Computed values

At the r2SCAN level, O₁₈Ra₂Ru₇ (P1̄, #2) shows a unit-cell volume (27 atoms) of 333.4 Å³ and a volume per atom of 12.35 Å³.
At the LDA level, Ag₂CdPbS₂Se₂ (Fmm2, #42) shows a unit-cell volume of 816.0 Å³, a number of formula units Z of 4 and a volume per atom of 25.50 Å³.
At the HSE06+D3 level, Sc8Se6TeS5 (P2/m) shows a unit-cell volume of 478.7 Å³ and a number of formula units Z of 1.
According to r2SCAN, Mo₄Pt (R3̄m, #166) has a unit-cell volume (hexagonal axes) of 234.2 Å³ and a number of formula units Z of 3.
According to r2SCAN0, Pb3HgSTe3 (R3m) (remark: doubtful: this method may have relaxed the cell to another structure than the given one) has a unit-cell volume (hexagonal axes) of 757.4 Å³, a number of atoms in the cell of 24 and a volume per atom of 31.56 Å³.
According to rSCAN, Co3Pt2Ni3 (P-4m2) (remark: doubtful) has a unit-cell volume (Z = 1) of 95.99 Å³ and a volume per atom of 12.00 Å³.
At the r2SCAN level, AgAu₂Cu₂In (I4mm, #107) shows a unit-cell volume of 208.2 Å³ and a number of formula units Z of 2.
At the PBEsol level, CNb (Immm, #71) shows a unit-cell volume (4 atoms) of 43.98 Å³.
According to HSE06, MgSnBr6 (R-3) has a unit-cell volume (hexagonal axes) of 699.6 Å³ and a number of atoms in the cell of 24.
According to PBEsol+D3(BJ), F₆GeKLi (P312, #149) has a unit-cell volume of 127.2 Å³ and a number of atoms in the cell of 9.
At the LDA level, AlAsInP (P3m1, #156) shows a unit-cell volume of 94.30 Å³, a number of formula units Z of 1 and a volume per atom of 23.58 Å³.
At the PBEsol level, Au₂CsO₄Rb (Amm2, #38) shows a unit-cell volume of 368.2 Å³ and a number of formula units Z of 2.
At the RPBE level, CsCl-type YZn shows a unit-cell volume (Z = 1) of 47.51 Å³.
At the PBEsol level, S₂SeTeZn₄ (I4̄, #82) shows a unit-cell volume of 351.7 Å³, a number of formula units Z of 2 and a volume per atom of 21.98 Å³.
At the MACE-MPA-0 (machine-learned potential) level, RhV₇ (I4/mmm, #139) shows a unit-cell volume of 215.1 Å³ and a number of atoms in the cell of 16.
At the r2SCAN level, CsF₆RbTe (P3, #143) shows a unit-cell volume of 169.0 Å³ and a number of formula units Z of 1.
At the HSE06+D3 level, Fe₂Mo₃O₈ (P6₃mc, #186) (remark: D3 may have made this false) shows a unit-cell volume of 285.5 Å³ and a number of atoms in the cell of 26.
According to r2SCAN, CoFe₄MnSi₂ (R3m, #160) has a unit-cell volume (hexagonal axes, Z = 3) of 265.9 Å³.
At the PET-OMat-S (machine-learned potential) level, CaCo₂Ge₂ (I4/mmm, #139) shows a unit-cell volume (Z = 2) of 163.8 Å³.
According to r2SCAN+rVV10, Cs4Mg3Cl10 (Cmce) has a unit-cell volume of 1985 Å³ and a number of formula units Z of 4.
According to PBEsol, Fe₂Pd₃Pt₃ (Fmmm, #69) has a unit-cell volume of 452.3 Å³ and a number of atoms in the cell of 32.
According to r2SCAN+rVV10, C₂Cl₆NTa₆ (P3̄1m, #162) has a unit-cell volume (15 atoms) of 253.1 Å³.
According to r2SCAN, CdIn₄Sb₄Se (R3m, #160) has a unit-cell volume (hexagonal axes) of 1022 Å³, a number of atoms in the cell of 30 and a volume per atom of 34.07 Å³.
According to r2SCAN+rVV10, Pt₂Se₃Te (C2/m, #12) has a unit-cell volume of 581.5 Å³ and a number of atoms in the cell of 24.